RbSrRhF<sub>6</sub> (rubidium strontium rhodium fluoride) (#74)
functional: r2SCAN shifted to the HSE06 gap
index of refraction along a at a wavelength of 589 nm: 1.60
n<sub>b</sub>(589 nm): 1.55
refractive index along the c axis at 589 nm: 1.56

PbMgI<sub>4</sub> (lead magnesium iodide) (#12)
functional: r2SCAN shifted to the HSE06 gap with spin–orbit coupling
index of refraction at 17° to the a-axis for a wavelength of 589 nm: 2.43
n<sub>b</sub>(589 nm): 2.57
RI at 589 nm (11° from the c axis): 2.64

Hg<sub>2</sub>PdF<sub>4</sub> (mercury palladium fluoride) (#71)
functional: r2SCAN+rVV10 shifted to the HSE06 gap
index of refraction along a at a wavelength of 589 nm: 1.85
n<sub>b</sub>(589 nm): 1.95
refractive index along the c axis at 589 nm: 2.43

Rb2KUTe4 (P2/m)
functional: r2SCAN+rVV10 shifted to the HSE06 gap
index of refraction at 51° to the a-axis for a wavelength of 589 nm: 2.28
n<sub>b</sub>(589 nm): 2.41
RI at 589 nm (34° from the c axis): 3.14

AgCrS<sub>2</sub>O<sub>8</sub> (#12)
functional: r2SCAN+U shifted to the HSE06 gap
index of refraction at 35° to the a-axis for a wavelength of 589 nm: 1.77
n(589 nm, E nearly ⊥ ac): 1.77
RI at 589 nm (34° from the c axis): 1.81

Cu<sub>2</sub>InGaS<sub>4</sub> (copper indium gallium sulfide) (#121)
functional: r2SCAN shifted to the HSE06 gap
ordinary refractive index at 589 nm: 2.74
refractive index along the c axis at 589 nm: 2.90

Li<sub>2</sub>LaCeF<sub>8</sub> (lithium lanthanum cerium fluoride) (#82)
functional: r2SCAN+U shifted to the HSE06 gap
ordinary refractive index at 589 nm: 1.48
refractive index along the c axis at 589 nm: 1.50

silver hexafluorotantalate (#12)
functional: r2SCAN shifted to the HSE06 gap
index of refraction at 31° to the a-axis for a wavelength of 589 nm: 1.53
n<sub>b</sub>(589 nm): 1.55
RI at 589 nm (55° from the c axis): 1.55

TmAlS<sub>3</sub> (thulium aluminum sulfide) (#40)
functional: r2SCAN+rVV10 shifted to the HSE06 gap
index of refraction along a at a wavelength of 589 nm: 2.30
n<sub>b</sub>(589 nm): 2.21
refractive index along the c axis at 589 nm: 2.30

Zr<sub>6</sub>Rb<sub>4</sub>BCl<sub>18</sub> (#12)
functional: r2SCAN+rVV10 shifted to the HSE06 gap
index of refraction at 52° to the a-axis for a wavelength of 589 nm: 2.22
n<sub>b</sub>(589 nm): 2.28
RI at 589 nm (26° from the c axis): 2.37

Ba<sub>3</sub>YScS<sub>6</sub> (barium yttrium scandium sulfide) (#167)
functional: r2SCAN+rVV10 shifted to the HSE06 gap
ordinary refractive index at 589 nm: 2.40
refractive index along the c axis at 589 nm: 2.56

Tl2VBr4 (Pbam)
functional: r2SCAN+U+rVV10 shifted to the HSE06 gap
index of refraction along a at a wavelength of 589 nm: 2.29
n<sub>b</sub>(589 nm): 2.22
refractive index along the c axis at 589 nm: 2.23

Fr<sub>2</sub>KV<sub>3</sub>F<sub>12</sub> (francium potassium vanadium fluoride) (#148)
functional: r2SCAN+U shifted to the HSE06 gap
ordinary refractive index at 589 nm: 1.55
refractive index along the c axis at 589 nm: 1.58

Li2InRhO4 (P2/m)
functional: r2SCAN shifted to the HSE06 gap
refractive index at 589 nm normal to the bc plane: 2.08
refractive index along the c axis at 589 nm: 2.19
n<sub>b</sub>(589 nm): 2.28

TiW intermetallic (#221)
functional: r2SCAN
remark: doubtful: two programs disagree under PBEsol
refractive index n (λ = 589 nm): 2.501

SrCa<sub>2</sub>WN<sub>4</sub> (strontium calcium tungsten nitride) (#61)
functional: r2SCAN shifted to the HSE06 gap
index of refraction along a at a wavelength of 589 nm: 2.34
n<sub>b</sub>(589 nm): 2.37
refractive index along the c axis at 589 nm: 2.37